{"compound": "CuPt-ordered In₂AsP", "space_group": "R3m", "method": "r²SCAN+rVV10 with HSE06 band edges", "p type limit above valence band [eV]": -0.50, "n type limit below conduction band [eV]": -0.96}
{"compound": "CaAgSbTe₃", "space_group": "P2₁/m", "method": "r²SCAN+rVV10 with HSE06 band edges", "p type limit above valence band [eV]": 0.25, "n type limit below conduction band [eV]": 0.79}
{"compound": "rock-salt ScN", "method": "r²SCAN with HSE06 band edges", "p type limit above valence band [eV]": -0.39, "n type limit below conduction band [eV]": -2.50}
{"compound": "BiCuO2", "space_group": "P21/m", "method": "r²SCAN+rVV10 with HSE06 band edges", "p type limit above valence band [eV]": 0.07, "n type limit below conduction band [eV]": 0.23}
{"compound": "NbRhGe", "space_group": "F4̄3m", "method": "r²SCAN with HSE06 band edges", "p type limit above valence band [eV]": 0.10, "n type limit below conduction band [eV]": -0.49}
{"compound": "SrSc2S4", "space_group": "Pnma", "method": "r²SCAN with HSE06 band edges", "p type limit above valence band [eV]": -0.26, "n type limit below conduction band [eV]": -0.46}
{"compound": "Cd₂Si₂AsP₃", "space_group": "C2", "method": "r²SCAN with HSE06 band edges", "p type limit above valence band [eV]": -0.06, "n type limit below conduction band [eV]": 0.03}
{"compound": "Li6NBr3", "space_group": "Ibca", "method": "r²SCAN with HSE06 band edges", "p type limit above valence band [eV]": 1.85, "n type limit below conduction band [eV]": -0.32}
{"compound": "Cu₂GeS₃", "space_group": "Imm2", "method": "r²SCAN with HSE06 band edges", "p type limit above valence band [eV]": -0.58, "n type limit below conduction band [eV]": -0.11}
{"compound": "Sn3O4", "space_group": "P42/mbc", "method": "r²SCAN with HSE06 band edges", "p type limit above valence band [eV]": -0.08}
{"compound": "Mg₂GeO₄", "space_group": "Fd3̄m", "method": "r²SCAN with HSE06 band edges", "p type limit above valence band [eV]": 1.38, "n type limit below conduction band [eV]": 0.12}
{"compound": "KSb", "space_group": "P2₁/c", "method": "r²SCAN+rVV10 with HSE06 band edges", "p type limit above valence band [eV]": -0.56}
{"compound": "Mg₃ZnO₄", "space_group": "P4/mmm", "method": "r²SCAN with HSE06 band edges", "p type limit above valence band [eV]": 0.21, "n type limit below conduction band [eV]": 1.05}
{"compound": "CdIn₄P₄Se", "space_group": "R3m", "method": "r²SCAN+rVV10 with HSE06 band edges", "p type limit above valence band [eV]": 0.47, "n type limit below conduction band [eV]": -0.11}
{"compound": "BeGeN₂", "space_group": "Pna2₁", "method": "r²SCAN with HSE06 band edges", "p type limit above valence band [eV]": 1.05, "n type limit below conduction band [eV]": 1.92}